DFT results

When LaZrSb (space group P4/nmm) is calculated with r2SCAN+rVV10, the avg. Im ε$_{inter}$ for λ from 800 to 2500 nm is 22. When Li$_{Mg}$ in HgMg$_{3}$Se$_{4}$ (space group P$\bar{4}$3m, no. 215) is calculated with r2SCAN+rVV10 with HSE06 band edges, the emission bandwidth at 300 K for electron capture by a center of charge 0 is 0.43 eV. We ran r²SCAN on NS$_{3}$Y$_{3}$ (space group Pnma, no. 62) and found that its r.m.s. amplitude of vibration of sulfur parallel to the a axis at 298 K is 0.085 Å, its square root of the b-axis mean-square displacement of S at 298 K is 0.084 Å and its square root of the c-axis mean-square displacement (MSD) of S at 298 K is 0.096 Å. When Be$_{2}$HgTe$_{4}$Zn (space group P3m1, no. 156) is calculated with HSE06, the ΔH$_{f}$ is -0.39 eV/atom. We ran HSE06 on V$_{Ga}$ in Ga$_{3}$InN$_{4}$ (space group Cm, no. 8) (site 2a at 0.75 0 0.09) (remark: further charges may be stable) and found that its ε(3+/2+) − E$_{v}$ is 0.37 eV, its E$_{c}$ − ε(3+/2+) is 1.81 eV, its ε(2+/1+) − E$_{v}$ is 0.67 eV, its E$_{c}$ − ε(2+/1+) is 1.51 eV, its ε(1+/1-) − E$_{v}$ is 1.27 eV and its E$_{c}$ − ε(1+/1-) is 0.91 eV. We ran r²SCAN on CuZnZr$_{6}$ (space group Pm$\bar{3}$, no. 200) and found that its imaginary dielectric function ε$_{2}$ (interband only) at 3 eV is 11 and its imaginary dielectric function ε$_{2}$ (interband only) at 5 eV is 6.7. We ran HSE06 on As on Se's site in zinc-blende BeSe (space group F-43m) (remark: further charges may be stable) and found that its ε(0/1-) − E$_{v}$ is 1.00 eV and its E$_{c}$ − ε(0/1-) is 2.50 eV. We ran r²SCAN on Au2GaSn8 (space group C2/m) and found that its real relative permittivity (n² − k²) at 633 nm is -27 and its absorptive part ε$_{2}$ of the complex permittivity for 633 nm light is 20.